Computed values

At the r²SCAN+rVV10 level, tetragonal BaZrN₂ (001) deposited on cubic BaZrO₃ (100) shows an ideal work of separation (W_sep) of 2.95 J m⁻², a minimum interfacial distance of 2.19 Å and a potential step due to the interface dipole of -2.00 eV.
At the r²SCAN+rVV10 level, I4/mmm In(110) on Pm-3m NdCd(100) shows an ideal work of separation (W_sep) of 2.28 J m⁻², a minimum interfacial distance of 3.18 Å and a ΔΦ (In relative to NdCd) of 1.15 eV.